First-principles data

Crystal & Space group & Case & Functional & Result \\
\hline
Th5N6H2 & R-3m & (0001) surface & r2SCAN+rVV10 & surface ionization energy 4.32 eV \\
rock-salt stannous telluride(001) & - & 12.5 Å film & DFT-PBEsol & surface energy 0.23 J/m² \\
ZnGeN$_2$ (zinc germanium dinitride) & R$\bar{3}$m & - & MACE-MPA-0 (machine-learned potential) & elastic constant C11 341.9 GPa; elastic constant C12 131.9 GPa; elastic constant C13 65.52 GPa; elastic constant C33 352.4 GPa; elastic constant C44 -3.73 GPa \\
SiAl$_2$ & P$\bar{3}$m1 & - & DFT-PBE & lowest optical phonon at the zone centre (negative if imaginary) 112.1 cm⁻¹ \\
Zr$_4$CN$_3$ & Pm$\bar{3}$m & - & r2SCAN, from the optical spectrum & plasma energy of the free electrons 7.06 eV \\
ordered W$_{0.5}$Mo$_{0.5}$Te$_2$ & Pmn2$_1$ & two-dimensional structure, 3 layers & PBE+D3(BJ) & work function 4.40 eV \\
D022 NbPd$_3$ & - & - & DFT-r2SCAN & density of states within about 0.2 eV of the Fermi level 0.452 states/eV per atom; mean Fermi velocity 4.764 10⁵ m/s; Drude plasma energy (in the basal plane) 4.926 eV; Drude plasma energy (along c) 3.660 eV; resistivity times mean free path, ρλ (in the basal plane) 11.58 10⁻¹⁶ Ω m²; resistivity times mean free path, ρλ (along c) 18.95 10⁻¹⁶ Ω m² \\
Na$_2$In$_2$Se$_3$S & Cm & - & DFT-PBEsol & shear modulus (Hill average) 26.29 GPa; Young's modulus (Hill average) 65.74 GPa; highest zone-centre vibration of the computed cell 239.1 cm⁻¹; energy of mixing from NaInS2 and NaInSe2 in the R-3m structure 6.129 meV/atom; Poisson's ratio (Hill average) 0.251; longitudinal speed of sound in a polycrystal 4.010 km/s \\